{"compound": "Li6O(AsO4)Br", "space_group": "F-43m", "method": "r2SCAN", "electron density of states mass [m_e]": 0.54, "effective density of conduction states at 300 K [per cm³]": 1e+19, "distance to the next conduction band [eV]": 2.71, "hole mass [m_e]": 26, "hole density of states mass [m_e]": 34, "effective density of valence states at 300 K [per cm³]": 5e+21}
{"compound": "Cu₁₀Zn₄FeGe₅S₂₀", "space_group": "C2", "method": "r2SCAN", "electron density of states mass [m_e]": 4.6, "effective density of conduction states at 300 K [per cm³]": 2.5e+20, "distance to the next conduction band of its spin [eV]": 0.04, "hole mass [m_e]": 1.0, "hole density of states mass [m_e]": 1.6, "effective density of valence states at 300 K [per cm³]": 4.9e+19}
{"compound": "C₁₂H₁₂Na₂O₁₄Rb₂", "space_group": "P1̄", "method": "r2SCAN+rVV10", "electron density of states mass [m_e]": 12, "effective density of conduction states at 300 K [per cm³]": 1e+21, "distance to the next conduction band [eV]": 0.04, "hole mass [m_e]": 2.9, "hole density of states mass [m_e]": 11, "effective density of valence states at 300 K [per cm³]": 9.7e+20}
{"compound": "NaP7", "space_group": "I41/acd", "method": "r2SCAN", "electron density of states mass [m_e]": 2.9, "effective density of conduction states at 300 K [per cm³]": 1.3e+20, "distance to the next conduction band [eV]": 0.00, "hole mass [m_e]": 3.0, "hole density of states mass [m_e]": 5.4, "effective density of valence states at 300 K [per cm³]": 3.2e+20}
{"compound": "ReSe₂Cl₁₂", "space_group": "Fdd2", "method": "r2SCAN+rVV10", "electron density of states mass [m_e]": 7.6, "effective density of conduction states at 300 K [per cm³]": 5.3e+20, "distance to the next conduction band of its spin [eV]": 0.02, "hole density of states mass [m_e]": 15, "effective density of valence states at 300 K [per cm³]": 1.5e+21, "distance to the next valence band of its spin [eV]": 0.03}
{"compound": "CaHfCl₆", "space_group": "P3̄1c", "method": "r2SCAN+rVV10", "electron density of states mass [m_e]": 13, "effective density of conduction states at 300 K [per cm³]": 1.1e+21, "distance to the next conduction band [eV]": 0.00, "hole mass [m_e]": 2.0, "hole density of states mass [m_e]": 2.8, "effective density of valence states at 300 K [per cm³]": 1.2e+20}
{"compound": "Cu₄O(PO₄)₂", "space_group": "P1̄", "method": "r2SCAN", "electron density of states mass [m_e]": 7.3, "effective density of conduction states at 300 K [per cm³]": 4.9e+20, "distance to the next conduction band of its spin [eV]": 0.00, "hole mass [m_e]": 12, "hole density of states mass [m_e]": 9.5, "effective density of valence states at 300 K [per cm³]": 7.4e+20}
{"compound": "MnSiF₆", "space_group": "P2₁/c", "method": "r2SCAN+U", "electron density of states mass [m_e]": 0.58, "effective density of conduction states at 300 K [per cm³]": 1.1e+19, "distance to the next conduction band of its spin [eV]": 0.40, "hole mass [m_e]": 17, "hole density of states mass [m_e]": 16, "effective density of valence states at 300 K [per cm³]": 1.6e+21}